DFT results

PtPd2Rh (P4/mmm) by r2SCAN + spin-orbit coupling → magneto-crystalline anisotropy energy density K_MCA 4.29 MJ/m³, E_MCA 1.6 meV per magnetic atom, μ₀H_K 24 T, magnetic hardness parameter 5.18, theoretical maximum energy product 40 kJ/m³, spin contribution to the magnetization 0.45 T
CuHf2As3 (P-4m2) by r2SCAN meta-GGA → Hf 5d contribution to N(E_F) in states per eV per Hf atom 0.43, Cu 3d contribution to N(E_F) in states per eV per Cu atom 0.14, As 4s contribution to N(E_F) in states per eV per As atom 0.007, As 4p contribution to N(E_F) in states per eV per As atom 0.22
SnAl2Ga3La3O14 (P321), conduction electrons by r2SCAN + spin-orbit coupling → (PF/τ)_max (300 K) 2.7 ×10¹⁰ W/(m K² s), (PF/τ)_max (600 K) 7.3 ×10¹⁰ W/(m K² s), (PF/τ)_max (900 K) 12 ×10¹⁰ W/(m K² s)
V2NAs(11-20) (P63/mmc), 6.1-Å-thick slab by PET-OMat-S (machine-learned potential) → E_surf 1.51 J/m2
CaRbSb (P4/nmm) by r2SCAN+rVV10 → per-axis rms displacement of Rb atoms from equilibrium at 298 K 0.185 Å, per-axis rms displacement of Ca atoms from equilibrium at 298 K 0.124 Å, per-axis rms displacement of Sb atoms from equilibrium at 298 K 0.124 Å
C24H32Cl2N8O2Pt (P-1) by r2SCAN+rVV10 → electric field gradient V_zz at O 17.7 ×10²¹ V/m², EFG asymmetry parameter η at the O site 0.60, modulus of the oxygen nuclear quadrupole coupling e²Qq/h 10.9 MHz, O NQR frequency ν_NQR (highest line) 3.09 MHz, electric field gradient V_zz at Cl 20.6 ×10²¹ V/m², EFG asymmetry parameter η at the Cl site 0.15
SnP2O7 (P21/c), at 600 K by r2SCAN meta-GGA → κ_L 1.5 W/m·K, lattice thermal conductivity without isotope scattering 1.5 W/m·K, κ_lat (grain size 100 nm) 1.4 W/m·K, lattice thermal diffusivity (D_lat) 0.59 mm²/s, constant-volume heat capacity 2.57 MJ/(m³ K), heat-capacity-weighted anharmonic linewidth-to-frequency ratio in percent 6.0
calcite-type FeBO3 (R-3c), (10-14) surface, ending in O over FeBO, from the bulk band edges by r2SCAN+U → surface IP 7.78 eV
Pd5VP (P4/mmm) by r2SCAN meta-GGA → plasma energy 3.20 eV, v_F,rms 3.71 ×10⁵ m/s, ρλ 20.6 ×10⁻¹⁶ Ω m², ħω_p,min 3.19 eV, maximum plasma energy ħω_p 3.23 eV, resistivity–mean free path product along the best axis 19.4 ×10⁻¹⁶ Ω m²
PbPtTiO6 (P-31c) by r2SCAN meta-GGA → basal-plane hole effective mass 5.0 m_e, hole effective mass along [001] 1.5 m_e
C2H3ClOS (Pnma) by r2SCAN+rVV10 → shortest C–H distance 1.09 Å, shortest C–O distance 1.19 Å, shortest C–S distance 1.73 Å, shortest C–Cl distance 1.80 Å
Pb6Se5 (C2/m) by HSE06 + spin-orbit coupling → σ/τ (undoped, 300 K) 42 ×10¹⁸ per Ω m s, σ/τ (undoped, 600 K) 50 ×10¹⁸ per Ω m s, σ/τ (undoped, 900 K) 60 ×10¹⁸ per Ω m s
AgSrSeF (P4/nmm) by GW (G0W0 from r2SCAN) → theoretical minimum direct band gap 2.42 eV, quasiparticle weight at the valence band maximum 0.78, QP renormalization factor Z_CBM 0.81, theoretical band gap including spin-orbit coupling 2.34 eV, theoretical direct gap E_g,dir with spin-orbit coupling included 2.34 eV
FeAc2LiO6 (Fm-3m), V_O^{0}, 40 atoms per supercell by r2SCAN meta-GGA (remark: not the ground state) → average nearest-neighbor outward relaxation at the defect site 0.082 Å, maximum change in position of a host atom 0.209 Å
GeS2 (I-4) by DD-r2SCANH with spin-orbit coupling → offset of the lowest direct gap above the band gap computed with DD-r²SCANH 0.00 eV
WMoSe6 (C2/m) by r2SCAN meta-GGA → atomic volume 22.2 Å³/atom